Computed values

Compound	Symmetry	Theory	Result
rhombohedral CoHf3S6	#148	r2SCAN meta-GGA	average volume of cobalt atoms by Bader partitioning 11.2 Å^3; average volume of hafnium atoms by Bader partitioning 12.3 Å^3; average volume of sulfur atoms by Bader partitioning 24.3 Å^3
monoclinic RuTaTi4	#12	r2SCAN meta-GGA	average volume of titanium atoms by Bader partitioning 12.2 Å^3; average volume of tantalum atoms by Bader partitioning 23.6 Å^3; average volume of ruthenium atoms by Bader partitioning 25.5 Å^3
tetragonal Pb3Sr2	#127	r2SCAN meta-GGA	average volume of strontium atoms by Bader partitioning 22.5 Å^3; average volume of lead atoms by Bader partitioning 43.2 Å^3
MgSeO4	Cmcm	r2SCAN meta-GGA	average volume of magnesium atoms by Bader partitioning 4.8 Å^3; average volume of selenium atoms by Bader partitioning 8.0 Å^3; average volume of oxygen atoms by Bader partitioning 14.9 Å^3
trigonal O6SbTaTi	#163	r2SCAN meta-GGA	average volume of titanium atoms by Bader partitioning 6.8 Å^3; average volume of tantalum atoms by Bader partitioning 9.0 Å^3; average volume of antimony atoms by Bader partitioning 15.6 Å^3; average volume of oxygen atoms by Bader partitioning 13.4 Å^3
monoclinic Hf2Mg3N6Zr	#12	r2SCAN meta-GGA	average volume of magnesium atoms by Bader partitioning 4.9 Å^3; average volume of hafnium atoms by Bader partitioning 10.2 Å^3; average volume of zirconium atoms by Bader partitioning 10.3 Å^3; average volume of nitrogen atoms by Bader partitioning 15.0 Å^3
GdFeC2	Amm2	r2SCAN meta-GGA	average volume of gadolinium atoms by Bader partitioning 15.9 Å^3; average volume of iron atoms by Bader partitioning 12.6 Å^3; average volume of carbon atoms by Bader partitioning 11.3 Å^3
orthorhombic Pd4Sn4Sr3	#71	r2SCAN meta-GGA	average volume of strontium atoms by Bader partitioning 20.4 Å^3; average volume of palladium atoms by Bader partitioning 26.9 Å^3; average volume of tin atoms by Bader partitioning 29.1 Å^3
rhombohedral Ni	#166	r2SCAN meta-GGA	average volume of nickel atoms by Bader partitioning 10.6 Å^3
monoclinic P2Pt8Sr	#12	r2SCAN meta-GGA	average volume of strontium atoms by Bader partitioning 15.8 Å^3; average volume of platinum atoms by Bader partitioning 17.7 Å^3; average volume of phosphorus atoms by Bader partitioning 11.7 Å^3
tetragonal BaCaS2	#129	r2SCAN+rVV10	average volume of barium atoms by Bader partitioning 26.1 Å^3; average volume of calcium atoms by Bader partitioning 14.7 Å^3; average volume of sulfur atoms by Bader partitioning 35.9 Å^3
rhombohedral As3CTe4Y8	#166	r2SCAN+rVV10	average volume of yttrium atoms by Bader partitioning 16.0 Å^3; average volume of carbon atoms by Bader partitioning 24.3 Å^3; average volume of arsenic atoms by Bader partitioning 33.1 Å^3; average volume of tellurium atoms by Bader partitioning 39.3 Å^3
monoclinic F5HPu	#15	r2SCAN+rVV10	average volume of plutonium atoms by Bader partitioning 16.6 Å^3; average volume of hydrogen atoms by Bader partitioning 0.8 Å^3; average volume of fluorine atoms by Bader partitioning 15.8 Å^3
tetragonal Ga2Ni2Y	#129	r2SCAN meta-GGA	average volume of yttrium atoms by Bader partitioning 15.2 Å^3; average volume of nickel atoms by Bader partitioning 16.1 Å^3; average volume of gallium atoms by Bader partitioning 16.3 Å^3
tetragonal Ba4CaZn5	#123	r2SCAN meta-GGA	average volume of barium atoms by Bader partitioning 31.2 Å^3; average volume of calcium atoms by Bader partitioning 16.0 Å^3; average volume of zinc atoms by Bader partitioning 35.5 Å^3
monoclinic Ba2LaO11V3	#14	r2SCAN meta-GGA	average volume of barium atoms by Bader partitioning 24.4 Å^3; average volume of lanthanum atoms by Bader partitioning 17.9 Å^3; average volume of vanadium atoms by Bader partitioning 7.6 Å^3; average volume of oxygen atoms by Bader partitioning 16.2 Å^3
monoclinic Mn3S6Tl2	#12	r2SCAN meta-GGA	average volume of thallium atoms by Bader partitioning 29.0 Å^3; average volume of manganese atoms by Bader partitioning 9.8 Å^3; average volume of sulfur atoms by Bader partitioning 24.8 Å^3
Li4AmSb2	R-3m	r2SCAN meta-GGA	average volume of lithium atoms by Bader partitioning 4.1 Å^3; average volume of americium atoms by Bader partitioning 26.4 Å^3; average volume of antimony atoms by Bader partitioning 56.5 Å^3
Y3Pd5Ag	P63/mcm	r2SCAN meta-GGA	average volume of yttrium atoms by Bader partitioning 14.2 Å^3; average volume of palladium atoms by Bader partitioning 22.4 Å^3; average volume of silver atoms by Bader partitioning 19.7 Å^3
monoclinic CrF2S6	#12	r2SCAN+rVV10	average volume of chromium atoms by Bader partitioning 11.8 Å^3; average volume of sulfur atoms by Bader partitioning 21.0 Å^3; average volume of fluorine atoms by Bader partitioning 14.5 Å^3
Hf2AuGa3	Cm	r2SCAN meta-GGA	average volume of hafnium atoms by Bader partitioning 15.4 Å^3; average volume of gold atoms by Bader partitioning 23.1 Å^3; average volume of gallium atoms by Bader partitioning 17.0 Å^3
triclinic C7H3Cl2NO4	#2	r2SCAN+rVV10	average volume of carbon atoms by Bader partitioning 9.0 Å^3; average volume of hydrogen atoms by Bader partitioning 4.2 Å^3; average volume of oxygen atoms by Bader partitioning 15.9 Å^3; average volume of nitrogen atoms by Bader partitioning 6.8 Å^3; average volume of chlorine atoms by Bader partitioning 29.6 Å^3
hexagonal BiMg14Ni	#187	r2SCAN meta-GGA	average volume of magnesium atoms by Bader partitioning 12.8 Å^3; average volume of nickel atoms by Bader partitioning 48.3 Å^3; average volume of bismuth atoms by Bader partitioning 51.0 Å^3
PrPm3Sm2N6	C2/m	r2SCAN meta-GGA	average volume of praseodymium atoms by Bader partitioning 18.0 Å^3; average volume of promethium atoms by Bader partitioning 16.9 Å^3; average volume of samarium atoms by Bader partitioning 16.5 Å^3; average volume of nitrogen atoms by Bader partitioning 16.3 Å^3